DFT results

CrP2O7 (P2_1) | Boltzmann equation in r2SCAN+U | coherence fraction κC/κL at 300 K (r2SCAN+U, BTE) 8.72 % | mean phonon Γ/ω at 300 K (r2SCAN+U BTE) 1.60 %
La2NiTiO6 (P2_1/c) | Boltzmann equation in r2SCAN+U | coherence fraction κC/κL at 300 K (r2SCAN+U, BTE) 10.65 % | mean phonon Γ/ω at 300 K (r2SCAN+U BTE) 2.92 %